fcc Pr (Fm-3m); DFT-r2SCAN; Pr–Pr nearest-neighbor distance 3.73 Å
Cs3Mg2H7 (I4/mmm); r²SCAN + SOC; hole-band spin splitting 0.00 meV; spin-splitting coefficient αVB 0.00 eV Å; spin splitting ΔCB 0.00 meV; spin-splitting parameter α of the conduction band 0.00 eV Å